Calculated properties

With r2SCAN+rVV10, we obtain for rhombohedral Sb2Te3 (R-3m) a mass per unit volume of 6.33 g/cm³, a ΔE vs. competing phases of -36 meV per atom and a cohesive energy (E$_{coh}$) of 2.75 eV/atom. In the lab, it shows a density of 6.52 g/cm³ and a cohesive energy of 2.53 eV per atom (heats of formation).

Calculations on orthorhombic Ca$_2$LaIn$_3$ (Cmmm, No. 65) with DFT (r2SCAN) yield a La 5d electron count per atom (filled states) of 2.3, a centre of gravity of the occupied La 5d states with respect to the Fermi energy of -1.89 eV, a La 4f electron count per atom (filled states) of 0.1, a centre of gravity of the occupied La 4f states with respect to the Fermi energy of -1.02 eV, an In 5s electron count per atom (filled states) of 1.4 and a centre of gravity of the occupied In 5s states with respect to the Fermi energy of -5.38 eV.

Calculations on NiPd3 (Pmm2) with DFT (r2SCAN) yield a R at λ = 450 nm of 61 %, a R at λ = 550 nm of 64 %, a R at λ = 633 nm of 67 % and a R at λ = 650 nm of 67 %.

Calculations on Y4Ir3Ga16 (P4/mmm) with DFT (r2SCAN) yield an Y 4d electron count per atom (filled states) of 2.3, a centre of gravity of the occupied Y 4d states with respect to the Fermi energy of -2.85 eV, an Ir 5d electron count per atom (filled states) of 8.0, a centre of gravity of the occupied Ir 5d states with respect to the Fermi energy of -3.23 eV, a Ga 4s electron count per atom (filled states) of 1.0 and a centre of gravity of the occupied Ga 4s states with respect to the Fermi energy of -6.73 eV.